formula & space group & method & O vacancy formation energy E$_{vac}$ at the surface [eV] \\
\hline
In$_{2}$V$_{2}$O$_{7}$ & C2/m & DFT (r2SCAN) & 3.20 \\